Simulation summary

Q: What does BEEF-vdW give for SnPbGe2 in No. 31?
A: The calculated energy gap is 0.00 eV.